crystal & space group & theory & remark & result \\
\hline
Zr$_2$TiSi$_6$ & Cmcm & DFT (PBE) & - & net moment per formula unit 0.00 μB \\
CuMn$_2$F$_6$ & C2/m & r2SCAN+U & - & magnetic moment 9.0 μB per formula unit \\
Co$_2$SbAsO$_6$ & Cmcm & r2SCAN meta-GGA & - & magnetic moment 0.00 μB per formula unit \\
gamma′-Ni$_3$Ga & - & PBEsol+SOC & - & magnetic moment 0.73 μB/formula unit \\
TaO(AsO$_4$) & C2 & r2SCAN meta-GGA & - & magnetic moment per formula unit 0.00 μB \\
AgFeS$_2$ & I-4 & PBEsol+SOC & - & net moment 0.00 μB/formula unit \\
Ba$_4$Fe & Pm-3m & HISS & another spin order may be lower & net moment per formula unit 2.45 μB \\
TlNiSbCl$_6$ & P312 & r2SCAN+U+rVV10 & - & magnetic moment 0.00 μB per formula unit \\
KMn$_8$O$_{13}$ & R-3 & r2SCAN meta-GGA & another spin order may be lower & total magnetic moment per formula unit 31.00 μB \\
YCo$_2$Pb$_2$ & I4/mmm & DFT (PBEsol) & another spin order may be lower & total magnetic moment per formula unit 1.28 μB \\
Cs2Ta2Te3S3 & P2221 & r2SCAN+rVV10 & - & total spin moment 0.00 μB per formula unit \\
MnCaSe$_2$ & R-3m & r2SCAN meta-GGA & not the ground state & magnetic moment 5.0 μB/formula unit \\
CuCrO$_4$ & Cmcm & r2SCAN+rVV10 & - & magnetic moment 0.00 μB per formula unit \\
Mn$_4$GeAs$_3$ & Pmm2 & r2SCAN meta-GGA & - & net moment 13.95 μB per formula unit \\
K$_2$CrF$_5$ & C2/m & r2SCAN meta-GGA & - & total spin moment 0.00 μB/formula unit \\
Ba$_2$ZrNbO$_6$ & Fm-3m & r2SCAN meta-GGA & - & net magnetic moment per formula unit 0.00 μB \\